Calculated properties

Q: What does r2SCAN+rVV10 with HSE06 band edges give for Fe replacing Te (Fe_Te) in smirnite (Bi2O2(TeO3))?
A: The transition level (2+/0) above E_v is 1.29 eV, the transition level (2+/0) below E_c is 1.85 eV, the double acceptor level (-/2-) above E_v is 2.08 eV and the double acceptor level (-/2-) below E_c is 1.06 eV.

Q: What does r2SCAN meta-GGA give for monoclinic BiScO3 (bismuth scandate) (C2/c)?
A: The separation between the self-trapped electron level and the bottom of the conduction band is 1.79 eV, the self-trapping energy of the electron polaron is 0.20 eV and the Bi-site electron polaron level below the conduction band edge is 1.79 eV.

Task: estimate the r2SCAN meta-GGA result for rhombohedral ordered ZnSe0.75S0.25 (R3m) (remark: signs depend on the cell's orientation).
Answer: r33 (electronic contribution) -2.38 pm/V, r22 (electronic contribution) -1.61 pm/V, r51 (electronic contribution) 1.10 pm/V and r13 (electronic contribution) 1.10 pm/V

Task: estimate the r2SCAN meta-GGA result for CaAu2Zn3 (P6/mmm).
Answer: bulk modulus 91 GPa